Ti6NbGa5 (Immm) | DFT-r2SCAN | plasma energy ħω_p: 2.08 eV | square root of the mean-square Fermi velocity: 2.02 ×10⁵ m/s | ρ0λ product: 23.8 ×10⁻¹⁶ Ω m² | minimum plasma energy ħω_p: 1.79 eV | largest intraband plasma frequency: 2.29 eV | ρλ product along the best axis: 20.7 ×10⁻¹⁶ Ω m²
La6CoNiSn2 (I4/mmm) | DFT-r2SCAN | plasma energy ħω_p: 2.25 eV | square root of the mean-square Fermi velocity: 3.51 ×10⁵ m/s | ρ0λ product: 35.6 ×10⁻¹⁶ Ω m² | minimum plasma energy ħω_p: 2.00 eV | largest intraband plasma frequency: 2.37 eV | ρλ product along the best axis: 32.4 ×10⁻¹⁶ Ω m²
hexagonal La2Os2Cl (P6_3/mmc, no. 194) | r2SCAN+rVV10 | plasma energy ħω_p: 2.88 eV | square root of the mean-square Fermi velocity: 3.64 ×10⁵ m/s | ρ0λ product: 22.9 ×10⁻¹⁶ Ω m² | minimum plasma energy ħω_p: 0.90 eV | largest intraband plasma frequency: 3.47 eV | ρλ product along the best axis: 16.1 ×10⁻¹⁶ Ω m²
hexagonal Zr2PdPtGa2 (P-6m2, no. 187) | DFT-r2SCAN | plasma energy ħω_p: 3.56 eV | square root of the mean-square Fermi velocity: 4.58 ×10⁵ m/s | ρ0λ product: 19.6 ×10⁻¹⁶ Ω m² | minimum plasma energy ħω_p: 3.53 eV | largest intraband plasma frequency: 3.62 eV | ρλ product along the best axis: 16.1 ×10⁻¹⁶ Ω m²
orthorhombic Ca3Mg9Rh2 (Immm, no. 71) | DFT-r2SCAN | plasma energy ħω_p: 4.02 eV | square root of the mean-square Fermi velocity: 5.17 ×10⁵ m/s | ρ0λ product: 17.4 ×10⁻¹⁶ Ω m² | minimum plasma energy ħω_p: 3.75 eV | largest intraband plasma frequency: 4.47 eV | ρλ product along the best axis: 14.3 ×10⁻¹⁶ Ω m²
monoclinic Y4Ag3In2 (C2/m, no. 12) | DFT-r2SCAN | plasma energy ħω_p: 2.62 eV | square root of the mean-square Fermi velocity: 3.25 ×10⁵ m/s | ρ0λ product: 25.7 ×10⁻¹⁶ Ω m² | minimum plasma energy ħω_p: 2.25 eV | largest intraband plasma frequency: 3.02 eV | ρλ product along the best axis: 20.3 ×10⁻¹⁶ Ω m²
Y3InN (Pm-3m) | DFT-r2SCAN | plasma energy ħω_p: 3.13 eV | square root of the mean-square Fermi velocity: 4.61 ×10⁵ m/s | ρ0λ product: 23.1 ×10⁻¹⁶ Ω m²
half-Heusler MgPtSb | DFT-r2SCAN | plasma energy ħω_p: 6.35 eV | square root of the mean-square Fermi velocity: 8.94 ×10⁵ m/s | ρ0λ product: 11.4 ×10⁻¹⁶ Ω m²
tetragonal La5Ga3 (I4/mcm, no. 140) | DFT-r2SCAN | plasma energy ħω_p: 2.06 eV | square root of the mean-square Fermi velocity: 2.40 ×10⁵ m/s | ρ0λ product: 31.0 ×10⁻¹⁶ Ω m² | minimum plasma energy ħω_p: 1.93 eV | largest intraband plasma frequency: 2.29 eV | ρλ product along the best axis: 27.4 ×10⁻¹⁶ Ω m²
monoclinic ScZrIn3 (P2_1/c, no. 14) | DFT-r2SCAN | plasma energy ħω_p: 1.95 eV | square root of the mean-square Fermi velocity: 2.37 ×10⁵ m/s | ρ0λ product: 33.9 ×10⁻¹⁶ Ω m² | minimum plasma energy ħω_p: 1.77 eV | largest intraband plasma frequency: 2.13 eV | ρλ product along the best axis: 28.8 ×10⁻¹⁶ Ω m²
Y4ZnAl3 (Imm2) | DFT-r2SCAN | plasma energy ħω_p: 2.75 eV | square root of the mean-square Fermi velocity: 3.31 ×10⁵ m/s | ρ0λ product: 22.9 ×10⁻¹⁶ Ω m² | minimum plasma energy ħω_p: 1.47 eV | largest intraband plasma frequency: 3.87 eV | ρλ product along the best axis: 12.4 ×10⁻¹⁶ Ω m²
rhombohedral Mn3CrSe8 (R-3m, no. 166) | r2SCAN+rVV10 | plasma energy ħω_p: 2.29 eV | square root of the mean-square Fermi velocity: 4.01 ×10⁵ m/s | ρ0λ product: 39.6 ×10⁻¹⁶ Ω m² | minimum plasma energy ħω_p: 1.53 eV | largest intraband plasma frequency: 2.59 eV | ρλ product along the best axis: 31.5 ×10⁻¹⁶ Ω m²
orthorhombic YZn2Sn2 (Cmcm, no. 63) | DFT-r2SCAN | plasma energy ħω_p: 4.77 eV | square root of the mean-square Fermi velocity: 8.55 ×10⁵ m/s | ρ0λ product: 19.9 ×10⁻¹⁶ Ω m² | minimum plasma energy ħω_p: 3.20 eV | largest intraband plasma frequency: 5.52 eV | ρλ product along the best axis: 14.9 ×10⁻¹⁶ Ω m²
rhombohedral Rh10GeAs4 (R-3m, no. 166) | DFT-r2SCAN | plasma energy ħω_p: 6.06 eV | square root of the mean-square Fermi velocity: 7.39 ×10⁵ m/s | ρ0λ product: 10.1 ×10⁻¹⁶ Ω m² | minimum plasma energy ħω_p: 5.73 eV | largest intraband plasma frequency: 6.22 eV | ρλ product along the best axis: 9.44 ×10⁻¹⁶ Ω m²
orthorhombic CaMgIrSn (Cmc2_1, no. 36) | DFT-r2SCAN | plasma energy ħω_p: 3.81 eV | square root of the mean-square Fermi velocity: 5.68 ×10⁵ m/s | ρ0λ product: 20.4 ×10⁻¹⁶ Ω m² | minimum plasma energy ħω_p: 1.61 eV | largest intraband plasma frequency: 4.65 eV | ρλ product along the best axis: 14.7 ×10⁻¹⁶ Ω m²
cubic ScCrZn4 (F-43m, no. 216) | DFT-r2SCAN | plasma energy ħω_p: 2.98 eV | square root of the mean-square Fermi velocity: 4.84 ×10⁵ m/s | ρ0λ product: 28.5 ×10⁻¹⁶ Ω m² | current spin polarization: -96 %